Formula	Symmetry	Functional	Result
monoclinic CdZn$_6$O$_7$	C2/m, monoclinic	MACE-MPA-0 (machine-learned potential)	cell volume (28 atoms) 298.9 Å³
monoclinic Bi$_2$In$_4$Te$_9$	P2$_1$/m, monoclinic	HSE06+D3	conventional cell volume (Z = 2) 948.9 Å³
cubic diamond (C)	-	vdW-DF2	unit cell volume 48.55 Å³; number of atoms in the cell 8
Li3LuSc2Te6	P-31m	MACE-MPA-0 (machine-learned potential)	cell volume V (12 atoms) 318.1 Å³; volume per atom 26.51 Å³
tetragonal LaCuNb$_2$O$_7$Cl	P4/mmm, tetragonal	r2SCAN	volume of the conventional unit cell (12 atoms) 175.6 Å³; volume per atom 14.63 Å³
tetragonal Sr$_2$Mn$_2$CuAs$_2$O$_2$	I$\bar{4}$m2, tetragonal	r2SCAN	volume of the unit cell (18 atoms) 306.4 Å³
rhombohedral In$_4$PSb$_3$	R3m, rhombohedral	LDA	cell volume V (hexagonal axes) 754.7 Å³; number of atoms in the cell 24
orthorhombic Al$_5$Si	Cmmm, orthorhombic	r2SCAN	unit-cell volume (12 atoms) 186.0 Å³
LiOsF6	R-3	PBEsol	cell volume V (hexagonal axes) 324.8 Å³; number of atoms in the cell 24; volume per atom 13.53 Å³
C15 CaPd2	Fd-3m	r2SCAN	unit cell volume (Z = 8) 451.0 Å³
trigonal MgBe$_2$P$_2$	P$\bar{3}$m1, trigonal	PET-OMat-S (machine-learned potential)	unit cell volume 71.72 Å³; number of atoms in the cell 5
trigonal Nd$_2$TeS$_2$	P$\bar{3}$m1, trigonal	PBE	cell volume (Z = 1) 146.2 Å³; volume per atom 29.25 Å³
monoclinic AlBr$_3$	C2/m, monoclinic	r²SCAN+rVV10	unit cell volume (16 atoms) 430.0 Å³
trigonal Pt$_2$SnS$_6$	P$\bar{3}$1m, trigonal	r²SCAN+rVV10	cell volume V 189.5 Å³; number of atoms in the cell 9
orthorhombic CsNaS$_2$	Imm2, orthorhombic	LDA	volume of the unit cell (8 atoms) 265.0 Å³
AgCd2AlS4	I-42m	PBEsol	volume of the conventional unit cell 363.0 Å³; number of atoms in the cell 16